Calculated properties

- wurtzite gallium nitride, sheared by +2.25% between the [11̄00] and [112̄0] axes: r²SCAN softest optical mode frequency at q = 0 (negative if unstable) 141.3 cm⁻¹
- Cu₂CdPbSTe₃ (Cm), at the lattice parameters of Cu₂CdGeSTe₃: GGA-PBEsol softest optical mode frequency at q = 0 (negative if unstable) 20.69 cm⁻¹
- Ba₃FeBi₂O₉ (P3̄m1): PET-OMat-S (machine-learned potential) softest optical mode frequency at q = 0 (negative if unstable) 56.01 cm⁻¹
- In₄AlAsSb₄ (R3m): r²SCAN softest optical mode frequency at q = 0 (negative if unstable) 28.11 cm⁻¹
- Ag₂SnCl₆ (R3̄): rev-vdW-DF2 softest optical mode frequency at q = 0 (negative if unstable) 20.01 cm⁻¹
- Hg₂Zn₃S₂Te₃ (R3m), biaxially strained by +1% in the (101̄0) plane, cell otherwise fixed: PET-OMat-S (machine-learned potential) softest optical mode frequency at q = 0 (negative if unstable) 18.52 cm⁻¹
- PtNi5 (P4/mmm), on the lattice of CoNi5: EAM (force field) softest optical mode frequency at q = 0 (negative if unstable) 81.46 cm⁻¹
- In₄AlP₄As (Imm2): r²SCAN softest optical mode frequency at q = 0 (negative if unstable) 52.98 cm⁻¹
- Mg₃HgS₂Te₂ (P3m1): GGA-PBEsol softest optical mode frequency at q = 0 (negative if unstable) 22.08 cm⁻¹
- cubic barium disilicide: vdW-DF3-opt2 softest optical mode frequency at q = 0 (negative if unstable) 56.12 cm⁻¹
- In₄P₃As (P3m1), uniaxially strained by +2.4% along [0001], zero transverse strain: GFN1-xTB (tight binding) softest optical mode frequency at q = 0 (negative if unstable) 32.68 cm⁻¹
- Ca₂SnGeSe₄ (P2/m): GGA-PBEsol softest optical mode frequency at q = 0 (negative if unstable) 32.94 cm⁻¹